Calculated properties

[r2SCAN] NaNbO₃ (sodium niobate) [Im3̄]: conventional cell volume (40 atoms) = 472.4 Å³
[PET-OMat-S (machine-learned potential)] Ruddlesden-Popper Sr₃Mo₂O₇ [I4/mmm]: conventional cell volume = 344.3 Å³, number of atoms in the cell = 24